FeRhO3 (R-3) by r²SCAN+U, by a search for non-collinear orders → total magnetic moment allowing for noncollinear order 0.00 μB per formula unit
YCo (No. 141) by r²SCAN, by a search for non-collinear orders → total magnetic moment allowing for noncollinear order 0.00 μB per formula unit